First-principles data

According to DFT-HSE06, TiNbVW [#216] has a lowest ω_opt(Γ) (< 0 if imaginary) of 144.2 cm^-1.